According to derived from G0W0 from HSE06, KLiZnTe2 in I-4m2 (start: HSE06) has a one-shot GW bandgap correction ΔE_g on top of HSE06 of 0.68 eV. According to derived from G0W0 from HSE06, KBiClF7 in C2/m (start: HSE06) has a one-shot GW bandgap correction ΔE_g on top of HSE06 of 3.40 eV. According to derived from G0W0 from HSE06, K2COS2·2H2O in P1 has a one-shot GW bandgap correction ΔE_g on top of HSE06 of 1.98 eV. According to derived from G0W0 from HSE06, Cs2H17 in Pmm2 has a one-shot GW bandgap correction ΔE_g on top of HSE06 of 2.28 eV. At the derived from G0W0 from HSE06 level, Li2O2 in P-6m2 shows a one-shot GW bandgap correction ΔE_g on top of HSE06 of 2.37 eV. According to derived from G0W0 from HSE06, Cs3ZnP2H in Cm (start: HSE06) has a one-shot GW bandgap correction ΔE_g on top of HSE06 of 0.82 eV. At the derived from G0W0 from HSE06 level, KBaPtF7 in P1 shows a one-shot GW bandgap correction ΔE_g on top of HSE06 of 2.75 eV.